Simulation summary

Calculations on α-moly disilicide with r2SCAN yield a magnetic moment per formula unit of 0.00 μB. Calculations on ZnRe3N6 (P63/mcm) with r2SCAN yield a magnetic moment per formula unit of 0.00 μB.